C15 HfNi2 (space group Fd-3m) by r2SCAN meta-GGA => volume of the unit cell (24 atoms) 323.5 Å³
Na2Mg2AsP (space group P-4m2) by PET-OMAD-S (machine-learned potential) => volume of the unit cell 131.7 Å³, number of formula units Z 1
GeSi5C6 (space group Pmm2) by HSE06 hybrid DFT => volume of the unit cell (12 atoms) 126.2 Å³
SrCa2ZnSe4 (space group Cmcm) by r2SCAN+rVV10 => volume of the unit cell 829.1 Å³, number of atoms in the cell 32
intermetallic Ni3Pd3InSn (space group Pmm2) by r2SCAN meta-GGA => volume of the unit cell (Z = 1) 126.8 Å³
Se (space group P3121) by PBE+D3(BJ) => volume of the unit cell 73.30 Å³, number of atoms in the cell 3
cesium nickel antimonide Cs2NiSb2 (space group Cmcm) by r2SCAN meta-GGA => volume of the unit cell 759.6 Å³, number of formula units Z 4, volume per atom 37.98 Å³
calcium zirconium platinum phosphide Ca2ZrPt7P3 (space group I-4m2) by SevenNet-l3i5 (machine-learned potential) => volume of the unit cell (Z = 2) 457.8 Å³
intermetallic Li2AgTl (space group Fm-3m) by r2SCAN meta-GGA => volume of the unit cell (16 atoms) 280.2 Å³, volume per atom 17.51 Å³
neodymium copper silicide NdCuSi (space group P63/mmc) by DFT (PBEsol) => volume of the unit cell 117.0 Å³, number of formula units Z 2
cesium nickel fluoride CsNiF4 (space group P4/mbm) by r2SCAN+U => volume of the unit cell 189.0 Å³, number of atoms in the cell 12
Cu4CdHgBr8 (space group Amm2) by DFT (PBEsol) => volume of the unit cell (28 atoms) 737.0 Å³
intermetallic Sc2RuGa (space group Fm-3m) by DFT (PBE) => volume of the unit cell 282.1 Å³, number of formula units Z 4
intermetallic Co3CuSn6 (space group P3m1) by DFT (PBEsol) => volume of the unit cell (Z = 1) 185.0 Å³, volume per atom 18.50 Å³
PbSb (space group R3m) by optB88-vdW => volume of the unit cell (hexagonal axes, Z = 6) 449.1 Å³, volume per atom 37.42 Å³
indium nitride InN by PET-MAD-S 1.6 (machine-learned potential) => volume of the unit cell (4 atoms) 62.18 Å³
Ti6RhTe (space group Pm-3) by DFT (PBE) => volume of the unit cell 133.8 Å³, number of atoms in the cell 8, volume per atom 16.72 Å³
magnesium indium nitride Mg3InN (space group Pm-3m) by r2SCAN meta-GGA => volume of the unit cell 82.85 Å³, number of atoms in the cell 5
lead zinc telluride PbZnTe2 (space group P3m1) by DFT (PBE) => volume of the unit cell (4 atoms) 150.0 Å³, volume per atom 37.49 Å³
lutetium silver telluride LuAgTe2 (space group P-421m) by SevenNet-0 (machine-learned potential) => volume of the unit cell 234.2 Å³, number of formula units Z 2, volume per atom 29.28 Å³
potassium molybdenum telluride KMo3Te3 (space group P63/m) by r2SCAN+rVV10 => volume of the unit cell 369.2 Å³, number of formula units Z 2
gold tin bismuth antimonide Au3SnBiSb (space group Cmcm) by DFT (PBEsol) => volume of the unit cell 561.8 Å³, number of atoms in the cell 24
Ba4SrAu2S2O6 (space group C2/m) by DFT (PBEsol) => volume of the unit cell (30 atoms) 600.7 Å³, volume per atom 20.02 Å³
intermetallic DyNb2Al4 (space group I4/mmm) by DFT (PBEsol) => volume of the unit cell (14 atoms) 254.0 Å³